Compound	Space group	Theory	Direct absorption onset at α = 1 μm⁻¹ [eV]	Theoretical absorption threshold measured from the band-gap energy [eV]	Direct absorption onset at α = 10 μm⁻¹ [eV]	Direct absorption coefficient at 589 nm [per μm]	Ideal solar cell efficiency η (thickness L = 0.5 μm, direct absorption) [%]
AgPdBF₆	#1	r2SCAN shifted to the HSE06 gap	3.10	0.03	3.13	0.00	3.5
GdRhCl6	C2	r2SCAN+rVV10 shifted to the HSE06 gap	3.59	0.29	3.76	0.00	0.9